Computed values

| compound | symmetry | case | experiment | functional | remark | result |
|---|---|---|---|---|---|---|
| AuNa4Pu3S8 | C2/m | - | - | r²SCAN | - | energy above the convex hull 65 meV atom⁻¹; cohesive energy 4.13 eV atom⁻¹; total density of states (TDOS) at E_F 0.35 per eV per atom; band-structure Sommerfeld coefficient γ_band 13.3 mJ/(mol K²); theoretical density 5.73 g cm⁻³; DFT+SOC formation energy -1.555 eV atom⁻¹ |
| LaPdPt2Si2(10-10) surface | P-3m1 | film thickness 10.9 Å | - | PBEsol+DMFT | - | Sommerfeld coefficient γ 6.042 mJ/(mol K²) |
| O3SiSr | Pna21 | - | O3SiSr (C2/c): standard entropy = 22.5 cal/(mol K) (298 K) | r²SCAN | - | vibrational entropy S_vib at T = 50 K 8.5 J/(mol K); vibrational entropy S_vib at T = 100 K 28.0 J/(mol K); vibrational entropy S_vib at T = 200 K 66.0 J/(mol K); vibrational entropy S_vib at T = 298 K 97.0 J/(mol K); vibrational entropy S_vib at T = 600 K 167.0 J/(mol K); vibrational entropy S_vib at T = 1000 K 225.5 J/(mol K) |
| Zr3Ru4Sb | R-3m | - | - | r²SCAN | - | energy above the convex hull 57 meV atom⁻¹; cohesive energy 6.21 eV atom⁻¹; total density of states (TDOS) at E_F 0.58 per eV per atom; band-structure Sommerfeld coefficient γ_band 10.88 mJ/(mol K²); theoretical density 9.71 g cm⁻³; DFT+SOC formation energy -0.606 eV atom⁻¹ |
| Ge2Ta2VZr | I4mm | - | - | PBEsol+DMFT | - | Sommerfeld coefficient γ 12.684 mJ/(mol K²) |
| Au6BaGe4 | P1 | - | - | r²SCAN | - | energy above the convex hull 102 meV atom⁻¹; cohesive energy 3.64 eV atom⁻¹; total density of states (TDOS) at E_F 0.29 per eV per atom; band-structure Sommerfeld coefficient γ_band 7.6 mJ/(mol K²); theoretical density 11.18 g cm⁻³; DFT+SOC formation energy -0.188 eV atom⁻¹ |
| Sc2NiIrIn4 | Amm2 | - | - | r²SCAN | - | energy above the convex hull 50 meV atom⁻¹; cohesive energy 4.18 eV atom⁻¹; total density of states (TDOS) at E_F 0.53 per eV per atom; band-structure Sommerfeld coefficient γ_band 9.92 mJ/(mol K²); theoretical density 8.43 g cm⁻³; DFT+SOC formation energy -0.500 eV atom⁻¹ |
| Cl5CuK2Tl | P4/mmm | - | - | r²SCAN+U+rVV10 | - | energy above the convex hull 38 meV atom⁻¹; total density of states (TDOS) at E_F 0.25 per eV per atom; band-structure Sommerfeld coefficient γ_band 5.22 mJ/(mol K²); theoretical density 3.69 g cm⁻³; DFT+SOC formation energy -1.460 eV atom⁻¹ |
| F11SrTa2 | Ibam | - | - | r²SCAN | - | energy above the convex hull 59 meV atom⁻¹; cohesive energy 5.55 eV atom⁻¹; total density of states (TDOS) at E_F 0.06 per eV per atom; band-structure Sommerfeld coefficient γ_band 2.1 mJ/(mol K²); theoretical density 5.09 g cm⁻³; DFT+SOC formation energy -3.589 eV atom⁻¹ |
| CaNiSc2 | Pmc21 | - | - | PET-OMat, harmonic, on a structure that the potential relaxed and DFT didn't | - | edge ratio ν_high/ν_low of the lowest-lying vibrational band gap predicted by an ML potential (1 for a gapless spectrum) 1; ZPE (MLIP) 27.2 meV atom⁻¹; S_vib (298 K, MLIP) 146.4 J/(mol K) |
| AgCrSe2 | R3m | - | - | r²SCAN | - | heat capacity C_v at 50 K 37.2 J/(mol K); heat capacity C_v at 100 K 67.6 J/(mol K); heat capacity C_v at 200 K 88.8 J/(mol K); heat capacity C_v at 298 K 94.8 J/(mol K); heat capacity C_v at 600 K 98.4 J/(mol K); heat capacity C_v at 1000 K 99.2 J/(mol K) |
| AuInYb | P-62m | - | - | r²SCAN | - | heat capacity C_v at 50 K 45.6 J/(mol K); heat capacity C_v at 100 K 65.1 J/(mol K); heat capacity C_v at 200 K 72.0 J/(mol K); heat capacity C_v at 298 K 73.5 J/(mol K); heat capacity C_v at 600 K 74.4 J/(mol K); heat capacity C_v at 1000 K 74.7 J/(mol K) |
| CaY4Zn5 | P4/mmm | - | - | r²SCAN | - | energy above the convex hull 7 meV atom⁻¹; cohesive energy 2.95 eV atom⁻¹; total density of states (TDOS) at E_F 0.81 per eV per atom; band-structure Sommerfeld coefficient γ_band 19.1 mJ/(mol K²); theoretical density 5.22 g cm⁻³ |
| AlPS2Se2 | C2 | - | - | r²SCAN+rVV10, harmonic, at constant volume | relaxed again to a c axis 19% shorter than its try's | isochoric heat capacity at 298 K from r2SCAN harmonic lattice dynamics 128.4 J/(mol K) |
| KMgP | P4/nmm | - | - | r²SCAN | - | vibrational entropy S_vib at T = 50 K 7.5 J/(mol K); vibrational entropy S_vib at T = 100 K 27.6 J/(mol K); vibrational entropy S_vib at T = 200 K 64.8 J/(mol K); vibrational entropy S_vib at T = 298 K 90.9 J/(mol K); vibrational entropy S_vib at T = 600 K 141.0 J/(mol K); vibrational entropy S_vib at T = 1000 K 178.8 J/(mol K) |
| LaNiB4 | I4/mmm | - | - | r²SCAN | - | energy above the convex hull 28 meV atom⁻¹; cohesive energy 6.12 eV atom⁻¹; total density of states (TDOS) at E_F 0.39 per eV per atom; band-structure Sommerfeld coefficient γ_band 5.52 mJ/(mol K²); theoretical density 6.10 g cm⁻³ |